We ran the study of adsorption in HSE06 (starting from r2SCAN+rVV10's structures) on the rhombohedral Ca3HfP2Se2 (01-18) surface (R-3m) (slab: large) and found that its HSE06 adsorption energy of H2O is -0.69 eV.